Calculated properties

| Compound | Space group | Theory | Remark | Enthalpy of mixing ΔH$_{mix}$ from the Fm$\bar{3}$m end members ZrN and HfN [meV atom⁻¹] |
|---|---|---|---|---|
| Zr$_3$HfN$_4$ | Pm$\bar{3}$m | PBE | doubtful: it includes the strain energy of another functional's geometry | -7.729 |